Computed values

| formula | symmetry | theory | result |
|---|---|---|---|
| orthorhombic In3Ti5 | Cmmm | DFT (r2SCAN) | rigidity modulus 47.9 GPa; Young's modulus 124 GPa; Poisson coefficient 0.29; crystallographic density Dx 6.40 g/cm³; bulk modulus 101 GPa; AU 2.3 |
| cubic TiSr6O8 | Fm-3m | DFT (r2SCAN) | rigidity modulus 61.1 GPa; Young's modulus 152 GPa; Poisson coefficient 0.24; crystallographic density Dx 4.63 g/cm³; bulk modulus 97.7 GPa; AU 0.04 |
| hexagonal SnRhHo | P-62m | DFT (r2SCAN) | rigidity modulus 47 GPa; Young's modulus 125 GPa |
| monoclinic VTi4N5 | C2/m | DFT (r2SCAN) | rigidity modulus 196 GPa; Young's modulus 478 GPa; Poisson coefficient 0.22; crystallographic density Dx 5.52 g/cm³; bulk modulus 285 GPa; AU 0.11 |
| Ti3Pt7Au4 | Cmmm | DFT (r2SCAN) | rigidity modulus 60 GPa; Young's modulus 164 GPa |
| In2O(PO4) | P-1 | DFT (r2SCAN) | rigidity modulus 51.9 GPa; Young's modulus 133 GPa; Poisson coefficient 0.28; crystallographic density Dx 5.64 g/cm³; bulk modulus 94.4 GPa; AU 0.67 |
| Li2TlPSe4 | I-42m | r2SCAN+rVV10 | rigidity modulus 13.8 GPa; Young's modulus 35.9 GPa; Poisson coefficient 0.30; crystallographic density Dx 4.85 g/cm³; bulk modulus 28.6 GPa; AU 0.48 |
| La3Au2Zn9 | Immm | DFT (r2SCAN) | rigidity modulus 29.0 GPa; Young's modulus 77.6 GPa; Poisson coefficient 0.34; crystallographic density Dx 8.52 g/cm³; bulk modulus 79.0 GPa; AU 0.46 |
| RaZnBi2 | I4/mmm | r2SCAN+rVV10 | rigidity modulus 22 GPa; Young's modulus 55 GPa |
| trigonal GeSi2O6 | P3212 | DFT (r2SCAN) | rigidity modulus 37 GPa; Young's modulus 87 GPa |
| Na2PdPtIn | Imm2 | r2SCAN+rVV10 | rigidity modulus 22 GPa; Young's modulus 59 GPa |
| monoclinic Nb7CuS16 | P2/c | r2SCAN+rVV10 | rigidity modulus 32 GPa; Young's modulus 78 GPa |